Simulation summary

| Crystal | Space group | Functional | Result |
|---|---|---|---|
| C9H7As3 | P-1 | HSE06+D3(BJ) | volume of the conventional unit cell (Z = 2) 515.2 Å³ |
| SrMg5Ge3 | Pnma | r²SCAN | unit cell volume (Z = 4) 789.8 Å³ |
| ZnC2Se2 | Pc | PET-OMAD-S (machine-learned potential) | unit cell volume 151.0 Å³; number of formula units Z 2; volume per atom 15.10 Å³ |
| ScAl5As5Se | P1 | PBEsol | volume of the conventional unit cell (Z = 1) 223.0 Å³; volume per atom 18.58 Å³ |